DFT results

delta′-SrSiO3 (space group P21/c), Si vacancy, site 4e at 0.16 0.09 0.41 by hybrid DFT (HSE06) -> transition level ε(3-/4-) measured from the VBM 4.00 eV, transition level ε(3-/4-) measured down from the CBM 2.51 eV
CsNF6 (space group R-3m) by DFT (r2SCAN) -> mean atoms-in-molecules (AIM) basin volume for Cs 35.6 Å3, mean atoms-in-molecules (AIM) basin volume for N 3.7 Å3, mean atoms-in-molecules (AIM) basin volume for F 14.2 Å3
SiTeS (space group P21/c), temperature: 600, bands: hse06, doping: 19 by Boltzmann transport with scattering in proportion to the density of states (r2SCAN's bands fitted to HSE06's, with spin-orbit coupling) -> n-type Seebeck coefficient S (10¹⁹ cm⁻³, 600 K, DOS-proportional scattering) -421 μV K⁻¹, p-type Seebeck coefficient S (10¹⁹ cm⁻³, 600 K, DOS-proportional scattering) 534 μV K⁻¹
Pr3Si2S8Br (space group C2/c) by DFT (r2SCAN) (remark: 4f moments left out) -> total magnetic moment per atom 0.00 μB per atom
CaxPb1−xSnO3 (x = 0.5)/NaSbO3 on a (001) SrTiO3 substrate by a dielectric-dependent hybrid with spin–orbit coupling -> hole barrier from Ca0.5Pb0.5SnO3 into NaSbO3 1.64 eV, calculated Eg(Ca0.5Pb0.5SnO3) 3.51 eV, calculated Eg(NaSbO3) 3.31 eV
YPSe3S (space group P-1), H_i defect, growth conditions giving the lowest defect formation energy by r2SCAN+rVV10 with HSE06 band edges (remark: further charges may be stable) -> defect formation enthalpy with the Fermi energy at midgap 1.17 eV
LaAu11Sn (space group C2/m) by DFT (r2SCAN) -> resistivity × MFP, worst axis 23.6 ×10⁻¹⁶ Ω m²
C6H12CaN4O9S2 (space group P-1) by r2SCAN+rVV10 -> nearest-neighbour bond length d(Ca–O) 2.34 Å
V4Mo3Cr2 (space group C2/m) by DFT (r2SCAN) -> imaginary part of the dielectric constant due to interband transitions at 0.5 eV 91, imaginary part of the dielectric constant due to interband transitions at 0.75 eV 64, imaginary part of the dielectric constant due to interband transitions at 1 eV 44, imaginary part of the dielectric constant due to interband transitions at 1.25 eV 37, imaginary part of the dielectric constant due to interband transitions at 1.5 eV 33, imaginary part of the dielectric constant due to interband transitions at 2 eV 31
MgTi2Ni3 (space group P4/mmm) by DFT (r2SCAN) -> logarithmic derivative of the magnetic moment with respect to volume 0.94, modulus of hydrostatic compression 121 GPa
PbAs4Te7 (space group P-3m1) by r2SCAN+rVV10 -> number of 6s electrons per lead atom in filled states 1.9, lead 6s band centre (filled states only, valence band top at zero) -7.89 eV, number of 6p electrons per lead atom in filled states 1.9, lead 6p band centre (filled states only, valence band top at zero) -3.77 eV, number of 4s electrons per arsenic atom in filled states 1.9, arsenic 4s band centre (filled states only, valence band top at zero) -10.73 eV
Mg3CdTe4 (space group P-43m), migration of the tellurium interstitial, path: the easiest by r2SCAN+rVV10 on a learned potential's paths -> migration energy barrier 0.33 eV
VS2 (space group R-3m) by r2SCAN+rVV10 -> total magnetic moment per atom 0.33 μB per atom
Hg3BeTe4 (space group I-42m), at T = 300 K by r2SCAN+rVV10 -> phonon frequency below which 50% of the heat is carried 15 cm^-1, phonon frequency below which 90% of the heat is carried 59 cm^-1
ScNi5Al4 (space group P4/mmm) by DFT (r2SCAN) (remark: metallic, and in good metals electrons carry most of the heat) -> Wiedemann–Franz electronic thermal conductivity at 300 K 74 W/m-K, Pugh ratio (K/G) 2.46, vl 6.44 km/s, transverse acoustic velocity 3.31 km/s, average acoustic velocity 3.71 km/s, Debye temperature 476 K, κL,min 1.4 W/m-K
Nb2Ni4Al3Ge3 (space group I4/mmm), P = 5 GPa by HISS -> calculated energy band gap 0.00 eV
Ba2HfF8 (space group Pnma) by hybrid DFT (HSE06) -> calculated energy band gap 9.24 eV
BaPd2Ge2 (space group P4/nmm) by DFT (r2SCAN) -> imaginary part of the dielectric constant due to interband transitions at 3 eV 5.1, imaginary part of the dielectric constant due to interband transitions at 5 eV 7.6
BaCoRuO6 (space group P312) by r2SCAN+U -> Vzz at the O nucleus 4.47 ×10²¹ V/m², EFG asymmetry parameter η at the O site 0.96, abs(CQ) for O 2.77 MHz, highest zero-field quadrupole resonance frequency of the O nuclei 0.737 MHz
Al2PAs (space group P3m1), As_i^0 defect, 64-atom supercell by TPSSh (remark: doubtful) -> cell spin magnetic moment 0.500 Bohr magnetons, largest single-site spin moment (m_max) 0.083 Bohr magnetons
HoNiBi (space group F-43m) by r2SCAN shifted to the HSE06 gap (remark: 4f levels left out) -> long-wavelength refractive index 4.23, ε_inf 17.9, refractive index n (λ = 589 nm) 4.85, absorption threshold for vertical transitions at α = 1 μm⁻¹ 1.11 eV, calculated blueshift of the absorption onset from the bandgap 0.82 eV, absorption threshold for vertical transitions at α = 10 μm⁻¹ 1.39 eV
marcasite iron ditelluride by hybrid DFT (HSE06) -> calculated energy band gap 1.10 eV; vs lab value: band gap 0.92 eV (thermal gap)
Ba3Al6Ge2O16 (space group P1) by DFT (r2SCAN) -> crystallographic density Dx 3.85 g cm⁻³, cohesion energy 5.96 eV/atom
CaLa2CBi (space group P4/mmm) by r2SCAN+rVV10 -> real part of the relative permittivity at 633 nm 7.6, imaginary dielectric function ε2(633 nm) 7.1